NiPd2Sn4 (C2/m)
functional: r²SCAN
average Bader charge of Ni: -0.40 e
average Bader charge of Pd: -0.69 e
average Bader charge of Sn: 0.45 e

Ca2Cu3 (Immm)
functional: r²SCAN
average Bader charge of Ca: 1.29 e
average Bader charge of Cu: -0.86 e

Mg5RhPt4 (P4/mmm)
functional: r²SCAN
average Bader charge of Mg: 1.62 e
average Bader charge of Rh: -1.56 e
average Bader charge of Pt: -1.63 e

C10H8Cl2Cu2N2 (P21/c)
functional: r2SCAN+rVV10
average Bader charge of N: -1.31 e
average Bader charge of H: 0.09 e
average Bader charge of Cu: 0.67 e
average Bader charge of C: 0.19 e
average Bader charge of Cl: -0.67 e

MgZrIrPt (F-43m)
functional: r²SCAN
average Bader charge of Mg: 1.62 e
average Bader charge of Zr: 1.83 e
average Bader charge of Ir: -1.78 e
average Bader charge of Pt: -1.66 e

KNdS2 (R-3m)
functional: r2SCAN+rVV10
average Bader charge of K: 0.81 e
average Bader charge of Nd: 1.96 e
average Bader charge of S: -1.38 e

CoPt9In2 (P4/mmm)
functional: r²SCAN
average Bader charge of Co: 0.81 e
average Bader charge of Pt: -0.34 e
average Bader charge of In: 1.14 e

HfV4Mo5 (P4/mmm)
functional: r²SCAN
average Bader charge of Hf: 0.98 e
average Bader charge of V: 0.64 e
average Bader charge of Mo: -0.71 e

PuPd (Pnma)
functional: r²SCAN
average Bader charge of Pu: 1.22 e
average Bader charge of Pd: -1.22 e

La2RuGa12 (P4/nbm)
functional: r²SCAN
average Bader charge of La: 1.41 e
average Bader charge of Ru: -0.98 e
average Bader charge of Ga: -0.15 e

Ti5ON4 (Immm)
functional: r²SCAN
average Bader charge of Ti: 1.79 e
average Bader charge of O: -1.49 e
average Bader charge of N: -1.86 e

ordered PdTe1.5Se0.5 (C2/m)
functional: r2SCAN+rVV10
average Bader charge of Pd: -0.04 e
average Bader charge of Te: 0.11 e
average Bader charge of Se: -0.24 e

Zr3Co2IrGa3 (P-62m)
functional: r²SCAN
average Bader charge of Zr: 1.53 e
average Bader charge of Co: -1.24 e
average Bader charge of Ir: -1.55 e
average Bader charge of Ga: -0.19 e

Ta5As4 (I4/m)
functional: r²SCAN
average Bader charge of Ta: 0.89 e
average Bader charge of As: -1.11 e

La2NiIr3 (R-3m)
functional: r²SCAN
average Bader charge of La: 1.41 e
average Bader charge of Ni: -0.11 e
average Bader charge of Ir: -0.91 e

Fe3Co2 (R-3m)
functional: r²SCAN
average Bader charge of Fe: 0.15 e
average Bader charge of Co: -0.22 e

YPdIn2 (I4mm)
functional: r²SCAN
average Bader charge of Y: 1.64 e
average Bader charge of Pd: -1.19 e
average Bader charge of In: -0.22 e

Ni9PdSb2 (P4/mmm)
functional: r²SCAN
average Bader charge of Ni: -0.03 e
average Bader charge of Pd: -0.39 e
average Bader charge of Sb: 0.32 e

GaC4N2H4Cl3 (C2/c)
functional: r2SCAN+rVV10
average Bader charge of Ga: 1.71 e
average Bader charge of C: 0.57 e
average Bader charge of N: -1.34 e
average Bader charge of H: 0.14 e
average Bader charge of Cl: -0.62 e

Al2O3 (P21/c)
functional: r²SCAN
average Bader charge of Al: 2.58 e
average Bader charge of O: -1.72 e

Ca2Rh4GaGe3 (P-4m2)
functional: r²SCAN
average Bader charge of Ca: 1.44 e
average Bader charge of Rh: -0.85 e
average Bader charge of Ga: 0.37 e
average Bader charge of Ge: 0.05 e

K2Pb2TeSe2 (C2/m)
functional: r2SCAN+rVV10
average Bader charge of K: 0.80 e
average Bader charge of Pb: 0.77 e
average Bader charge of Te: -1.10 e
average Bader charge of Se: -1.02 e

La2PdSi3 (Imm2)
functional: r²SCAN
average Bader charge of La: 1.52 e
average Bader charge of Pd: -1.04 e
average Bader charge of Si: -0.66 e

Ba2PtCu3Sb4 (P-4m2)
functional: r²SCAN
average Bader charge of Ba: 1.28 e
average Bader charge of Pt: -0.95 e
average Bader charge of Cu: -0.10 e
average Bader charge of Sb: -0.33 e